Computed values

Crystal	Space group	Functional	Result
Y₁₀Ge₃Bi₃	P6̄2m	r2SCAN meta-GGA	EFG Vzz (Ge) 6.23 ×10²¹ V/m²; (Vxx − Vyy)/Vzz at the Ge site 0.22; Ge quadrupolar coupling magnitude 29.5 MHz; maximum germanium nuclear quadrupole resonance (NQR) frequency 4.90 MHz; EFG Vzz (Bi) 21.7 ×10²¹ V/m²; (Vxx − Vyy)/Vzz at the Bi site 0.24
Sc4SnSiN	Cmcm	r2SCAN meta-GGA	EFG Vzz (Sn) -4.05 ×10²¹ V/m²; (Vxx − Vyy)/Vzz at the Sn site 0.23; EFG Vzz (Si) -1.28 ×10²¹ V/m²; (Vxx − Vyy)/Vzz at the Si site 0.09; EFG Vzz (N) 2.55 ×10²¹ V/m²; (Vxx − Vyy)/Vzz at the N site 0.00
Ti₄CrAu₃	P4/mmm	r2SCAN meta-GGA	EFG Vzz (Cr) 4.47 ×10²¹ V/m²; (Vxx − Vyy)/Vzz at the Cr site 0.00; Cr quadrupolar coupling magnitude 16.2 MHz; maximum chromium nuclear quadrupole resonance (NQR) frequency 8.11 MHz
Ti₄TaC₅	I4/m	r2SCAN meta-GGA	EFG Vzz (Ti) -0.25 ×10²¹ V/m²; (Vxx − Vyy)/Vzz at the Ti site 0.11; Ti quadrupolar coupling magnitude 1.47 MHz; maximum titanium nuclear quadrupole resonance (NQR) frequency 0.316 MHz; EFG Vzz (Ta) -1.24 ×10²¹ V/m²; (Vxx − Vyy)/Vzz at the Ta site 0.00
TiTa₄Nb₄	I4/mmm	r2SCAN meta-GGA	EFG Vzz (Ti) -0.30 ×10²¹ V/m²; (Vxx − Vyy)/Vzz at the Ti site 0.23; Ti quadrupolar coupling magnitude 1.77 MHz; maximum titanium nuclear quadrupole resonance (NQR) frequency 0.378 MHz; EFG Vzz (Ta) 1.47 ×10²¹ V/m²; (Vxx − Vyy)/Vzz at the Ta site 0.11
NbMo₁₄Al	Cmmm	r2SCAN meta-GGA	EFG Vzz (Nb) 2.66 ×10²¹ V/m²; (Vxx − Vyy)/Vzz at the Nb site 0.04; Nb quadrupolar coupling magnitude 20.6 MHz; maximum niobium nuclear quadrupole resonance (NQR) frequency 3.43 MHz; EFG Vzz (Al) 0.48 ×10²¹ V/m²; (Vxx − Vyy)/Vzz at the Al site 0.05
La₂Pd₉Sb₃	Cmcm	r2SCAN meta-GGA	EFG Vzz (La) 4.94 ×10²¹ V/m²; (Vxx − Vyy)/Vzz at the La site 0.28; La quadrupolar coupling magnitude 24.6 MHz; maximum lanthanum nuclear quadrupole resonance (NQR) frequency 5.23 MHz
Tl2BeBr4	P21/m	r2SCAN+rVV10	EFG Vzz (Be) 0.073 ×10²¹ V/m²; (Vxx − Vyy)/Vzz at the Be site 0.29; Be quadrupolar coupling magnitude 0.093 MHz; maximum beryllium nuclear quadrupole resonance (NQR) frequency 0.047 MHz
K₃U₂HfS₆	C2/m	r2SCAN meta-GGA	EFG Vzz (Hf) -2.99 ×10²¹ V/m²; (Vxx − Vyy)/Vzz at the Hf site 0.27; Hf quadrupolar coupling magnitude 244 MHz; maximum hafnium nuclear quadrupole resonance (NQR) frequency 51.9 MHz
Sc₂ZrCo₄Ge₄	Immm	r2SCAN meta-GGA	EFG Vzz (Sc) 1.06 ×10²¹ V/m²; (Vxx − Vyy)/Vzz at the Sc site 0.86; Sc quadrupolar coupling magnitude 5.61 MHz; maximum scandium nuclear quadrupole resonance (NQR) frequency 1.11 MHz; EFG Vzz (Zr) -1.58 ×10²¹ V/m²; (Vxx − Vyy)/Vzz at the Zr site 0.57
SrIrPdIn₂	P4/nmm	r2SCAN meta-GGA	EFG Vzz (Sr) 2.76 ×10²¹ V/m²; (Vxx − Vyy)/Vzz at the Sr site 0.00; Sr quadrupolar coupling magnitude 20.4 MHz; maximum strontium nuclear quadrupole resonance (NQR) frequency 3.39 MHz; EFG Vzz (Pd) 5.63 ×10²¹ V/m²; (Vxx − Vyy)/Vzz at the Pd site 0.00
TlCaCdBr₅	C2/c	r2SCAN+rVV10	EFG Vzz (Tl) 13.5 ×10²¹ V/m²; (Vxx − Vyy)/Vzz at the Tl site 0.00; EFG Vzz (Ca) -2.07 ×10²¹ V/m²; (Vxx − Vyy)/Vzz at the Ca site 0.12; Ca quadrupolar coupling magnitude 2.04 MHz; maximum calcium nuclear quadrupole resonance (NQR) frequency 0.437 MHz